Calculated properties

orthorhombic InSiP₃ [Pnma, orthorhombic], T = 300 K by r2SCAN -> frequency below which heat is carried in 100 nm grains (50%) 103 cm-1, frequency below which heat is carried in 100 nm grains (90%) 240 cm-1